Calculated properties

Q: What does r2SCAN give for Mg₃CoAl₃Si₂ (P6̄2m, hexagonal)?
A: The states at the Fermi level per eV per atom of its element (Co 3d) is 0.34, the states at the Fermi level per eV per atom of its element (Al 3p) is 0.15 and the states at the Fermi level per eV per atom of its element (Si 3p) is 0.43.

Task: estimate the r2SCAN result for Pa₂MgIr₂ (P4/mbm, tetragonal).
Answer: colour CIELAB (L*) 79, colour CIELAB (a*) -1, colour CIELAB (b*) 4 and colour CIELAB (C*) 4

Q: What does r2SCAN give for CaMgAg₂ (R3̄m, rhombohedral)?
A: The width of hyperbolic range is 0.00 eV and the mean interband ε2 from 800 to 2500 nm is 22.

Q: What does r²SCAN+rVV10 with HSE06 band edges give for Zn (0001) bonded to Li₂SiO₃ (100)?
A: The electron barrier is 3.00 eV.

Q: What does r²SCAN+rVV10 shifted to the HSE06 gap give for KMnNpTe₃ (P2₁/m, monoclinic)?
A: The calculated onset above band gap is 0.23 eV, the onset of direct absorption at 10 per μm is 2.04 eV, the direct absorption at 589 nm is 14 per μm and the efficiency of an ideal solar cell 0.5 μm thick by direct absorption is 20.6 %.

Q: What does HSE06 give for LiNbFeSn (F4̄3m, cubic)?
A: The calculated band gap is 1.20 eV.

Task: estimate the HSE06 result for MgNbFeCo (P4/nmm, tetragonal) (1 + 1 superlattice).
Answer: volume 13.2 Å³/atom

Q: What does r2SCAN give for Rh₂ZnB₂ (I4/mmm, tetragonal) (remark: metallic, and in good metals electrons carry most of the heat)?
A: The electronic thermal conductivity by Wiedemann Franz at 300 K is 63 W/(m K), the bulk over shear modulus is 2.09, the longitudinal sound speed is 6.26 km/s, the transverse sound speed is 3.38 km/s, the mean sound speed is 3.78 km/s, the Debye temperature is 508 K and the minimum lattice thermal conductivity is 1.5 W/(m K).

Q: What does r²SCAN with HSE06 band edges give for Hfᵢ in Hf₃O₃N₂ (Cm, monoclinic) (in the growth that favours it most)?
A: The formation energy with Fermi level at valence band top (charge +4) is -6.29 eV, the formation energy with Fermi level at valence band top (charge +3) is -3.70 eV and the formation energy with Fermi level at valence band top (charge -1) is 8.63 eV.

Q: What does r²SCAN+rVV10 give for ScPSe₃S (P1̄, triclinic)?
A: The hole mass (at 9° from b) is 1.0 m_e, the hole mass (at 10° from [10−1]) is 1.8 m_e and the hole mass (at 18° from [101]) is 4.6 m_e.

Task: estimate the r2SCAN result for CrMn2Zn (Fm-3m).
Answer: net magnetic moment 1.01 μB/atom

Task: estimate the HSE06 result for the C_B–N_B pair in h-boron nitride (P6₃/mmc, hexagonal) (remark: shallow levels aren't counted).
Answer: highest stable charge 2 e

Task: estimate the r²SCAN+rVV10 result for the (120) surface of Ba₄Sb₂Te (Cc, monoclinic).
Answer: surface energy 0.64 J/m2

Task: estimate the HSE06 result for Zn migration by the interstitial mechanism in MoS2 (bulk 2H, charge +2) (remark: this method missed its lab check).
Answer: migration barrier (within the (0 0 1) plane) 0.43 eV

Task: estimate the r²SCAN+U result for ZnCrO₃ (C2/c, monoclinic).
Answer: Curie temperature 94 K, mean field temperature 154 K, Curie Weiss temperature 152 K, magnon bandwidth 81 meV, spin wave stiffness 66 meV Å² and exchange stiffness 1.0 pJ/m

Task: estimate the rSCAN result for PdCoSi4 (R-3m) (remark: doubtful: it includes the strain energy of another functional's geometry).
Answer: formation energy -0.27 eV/atom

Task: estimate the r²SCAN+U result for V₅O₁₂ (C2, monoclinic) (at 300 K).
Answer: frequency below which heat is carried in 100 nm grains (50%) 93 cm-1 and frequency below which heat is carried in 100 nm grains (90%) 698 cm-1

Task: estimate the r2SCAN result for Y₄Ag₂GaAl (R3̄m, rhombohedral).
Answer: resistivity times mean free path along worst axis 22.3 ×10⁻¹⁶ Ω m²

Q: What does r²SCAN+U give for RbFeOsO₆ (P312, trigonal)?
A: The net magnetic moment is 0.00 μB/atom.

Task: estimate the r²SCAN with spin–orbit coupling result for valence-band holes in CaVSbO₆ (P3̄1c, trigonal) (remark: The holes are so heavy that they may hop rather than move in bands, which the calculation assumes).
Answer: Seebeck coefficient at 900 K (doping 1e+18 per cm³) 883 μV/K, Seebeck coefficient at 900 K (doping 1e+19 per cm³) 685 μV/K, Seebeck coefficient at 900 K (doping 1e+20 per cm³) 487 μV/K and Seebeck coefficient at 900 K (doping 1e+21 per cm³) 288 μV/K

Q: What does r²SCAN+rVV10 give for potassium tetrabromoplatinate(II) (K₂PtBr₄) (P4/mmm, tetragonal) (at 300 K)?
A: The lattice thermal conductivity (a) is 0.70 W/(m K), the lattice thermal conductivity (b) is 0.70 W/(m K) and the lattice thermal conductivity (c) is 0.59 W/(m K).

Task: estimate the r2SCAN result for Cu₂In₂SiS₆ (Cc, monoclinic).
Answer: bulk modulus 48 GPa

Q: What does PBEsol give for the (11-22) surface of HfBeGe (P-6m2)?
A: The surface energy is 2.03 J/m2.

Task: estimate the r2SCAN result for the (100) surface of Sc₃CuO (P4/mbm, tetragonal) (Sc termination above ScCuO).
Answer: work function 2.69 eV